Calculations on PbMgSe2 [I-42d, #122] with r2SCAN meta-GGA yield an E_f of -0.93 eV/atom.